CaMg$_2$Cu$_2$Ge$_2$ (R$\bar{3}$m) was studied in DFT-r2SCAN, where its shear modulus G equals 47.1 GPa, its E equals 114 GPa, its Poisson's ratio equals 0.21, its mass per unit volume equals 4.62 g/cm³, its hydrostatic bulk modulus equals 63.0 GPa and its universal anisotropy index A^U equals 0.58. La$_3$NiGa (Pmc2$_1$) was studied in DFT-r2SCAN, where its shear modulus G equals 16 GPa and its E equals 44 GPa. SrAlSi$_2$ (P$\bar{3}$m1) was studied in DFT-r2SCAN, where its shear modulus G equals 39.1 GPa, its E equals 96.3 GPa, its Poisson's ratio equals 0.23, its mass per unit volume equals 3.10 g/cm³, its hydrostatic bulk modulus equals 57.9 GPa and its universal anisotropy index A^U equals 0.62. Within r2SCAN+rVV10, Er$_6$MnBi$_2$ (P$\bar{6}$2m) is found to have a shear modulus G of 36.0 GPa, an E of 90.3 GPa, a Poisson's ratio of 0.25, a mass per unit volume of 9.99 g/cm³, a hydrostatic bulk modulus of 60.2 GPa and a universal anisotropy index A^U of 0.39.